Simulation summary

CuRh₂Nb (space group P4/mmm), (001) slab, NbCu termination above 2 Rh and, on the other side, 2 Rh termination above NbCu / r2SCAN / mean surface excess energy per unit area 2.68 J/m² / mean surface stress (fxx + fyy)/2 (tension positive) 3.9 N/m
Ta2AuAl (space group I4/mmm), (101) surface, ending in Au over Ta and, on the other side, ending in Ta over Al / r2SCAN / mean surface excess energy per unit area 2.64 J/m² / mean surface stress (fxx + fyy)/2 (tension positive) 3.0 N/m
Hg₄Se₃S (space group Pmn2₁), (100) slab, Hg₂SeS termination above Hg₂Se₂ and, on the other side, Hg₂Se₂ termination above Hg₂SeS / r²SCAN+rVV10 / mean surface excess energy per unit area 0.26 J/m² / mean surface stress (fxx + fyy)/2 (tension positive) 0.2 N/m
Ni₁₆Nb₆Si₇ G phase, (100) slab, 4 Ni termination above 4 Ni and Nb and, on the other side, Nb₄Si₃ termination above 4 Ni / r2SCAN / mean surface excess energy per unit area 2.81 J/m² / mean surface stress (fxx + fyy)/2 (tension positive) 3.2 N/m
ZrHfAs₂Te₂ (space group Imm2), (011) slab, Te termination above As and Hf and, on the other side, Te termination above As and Zr / r2SCAN / mean surface excess energy per unit area 0.35 J/m² / mean surface stress (fxx + fyy)/2 (tension positive) 1.2 N/m
CaRh2Si2 (space group I4/mmm), (101) surface, ending in Ca over Rh and, on the other side, ending in Rh over Si / r2SCAN / mean surface excess energy per unit area 1.84 J/m² / mean surface stress (fxx + fyy)/2 (tension positive) 1.0 N/m
SnIn₂ZnSb₄ (space group I4̄2m), (001) slab, a half-occupied layer of Sb termination above ZnSn and, on the other side, a half-occupied layer of Sb termination above 2 In / r²SCAN+rVV10 / mean surface excess energy per unit area 0.73 J/m² / mean surface stress (fxx + fyy)/2 (tension positive) 0.7 N/m
CaMo6S8 (space group R-3), (10-11) surface, ending in Ca over S and, on the other side, ending in S over MoS / r2SCAN / mean surface excess energy per unit area 0.59 J/m² / mean surface stress (fxx + fyy)/2 (tension positive) -0.9 N/m